Calculated properties

crystal & symmetry & method & result \\
\hline
La$_{2}$AgNiO$_{5}$ & P4/mbm & r²SCAN & cell volume V 262.1 Å³; number of atoms in the cell 18 \\
thenardite-type silver sulfate & - & r²SCAN & unit-cell volume 766.1 Å³; number of atoms in the cell 56; volume per atom 13.68 Å³ \\
AlIn$_{3}$P$_{2}$As$_{2}$ & P1 & PET-OMAD-S+D3(BJ) (machine-learned potential) & unit cell volume 393.9 Å³; number of formula units Z 2; volume per atom 24.62 Å³ \\
cubic lanthanum dihydride & - & r2SCAN+D4 & volume of the unit cell 179.0 Å³; number of formula units Z 4 \\
In2GaAlN4 & P21 & PET-MAD-S 1.6 (machine-learned potential) & unit cell volume 208.4 Å³; number of atoms in the cell 16; volume per atom 13.02 Å³ \\
Hg$_{3}$Zn$_{2}$Te$_{5}$ & I$\bar{4}$m2 & r²SCAN & unit cell volume 651.3 Å³; number of formula units Z 2 \\
chalcopyrite copper aluminum disulfide & - & GGA-PBEsol & unit cell volume (16 atoms) 288.8 Å³ \\
Sn$_{6}$P$_{3}$Se$_{4}$S$_{2}$ & C2/m & r2SCAN+D3(BJ) & cell volume 709.6 Å³; number of formula units Z 2 \\
Cs$_{2}$RbLaF$_{6}$ & Fm$\bar{3}$m & GGA-PBEsol & unit cell volume (Z = 4) 967.4 Å³; volume per atom 24.18 Å³ \\
Ge3Si3N8 & R3 & GGA-PBE & unit cell volume (hexagonal axes) 447.3 Å³; number of formula units Z 3 \\
K4SnSe4 & Pnma & r²SCAN & cell volume V (36 atoms) 1264 Å³; volume per atom 35.12 Å³ \\
tetragonal tungsten monoboride & - & GGA-PBEsol & unit cell volume (16 atoms) 164.5 Å³ \\
AcCoOsO$_{6}$ & P312 & r2SCAN+U & unit cell volume 119.7 Å³; number of atoms in the cell 9; volume per atom 13.30 Å³ \\
SrZn$_{2}$Ge$_{2}$ & C2/m & GGA-PBEsol & volume of the unit cell 197.6 Å³; number of atoms in the cell 10 \\
Hf$_{4}$CN & Cmmm & HSE & unit cell volume (12 atoms) 190.1 Å³ \\
CdZn$_{2}$S$_{3}$ & R3m & PET-OMAD-S (machine-learned potential) & cell volume (hexagonal axes) 377.7 Å³; number of formula units Z 3 \\
hcp gallium & - & r²SCAN & volume of the unit cell 36.05 Å³; number of atoms in the cell 2 \\
Ni$_{3}$Bi$_{2}$Te$_{2}$ & C2/m & r2SCAN+rVV10 & unit cell volume (Z = 2) 287.6 Å³; volume per atom 20.54 Å³ \\
aluminum sulfide (Al$_{2}$S$_{3}$) & Imm2 & r2SCAN+rVV10 & cell volume (10 atoms) 214.4 Å³ \\
Zn$_{3}$CdSeS$_{2}$Te & Cm & HSE & unit cell volume (16 atoms) 388.7 Å³ \\
defect chalcopyrite cadmium gallium telluride & - & SevenNet-l3i5 (machine-learned potential) & volume of the unit cell 472.8 Å³; number of formula units Z 2 \\
HfZrSeS$_{5}$ & Pm & r²SCAN & unit cell volume 351.8 Å³; number of formula units Z 2; volume per atom 21.99 Å³ \\
Ca4Ni4Si3Ge & R3 & SevenNet-0 (machine-learned potential) & unit cell volume (hexagonal axes) 707.0 Å³; number of formula units Z 3 \\
Ac5Zr2O12 & C2/m & r²SCAN & unit cell volume (38 atoms) 663.1 Å³; volume per atom 17.45 Å³ \\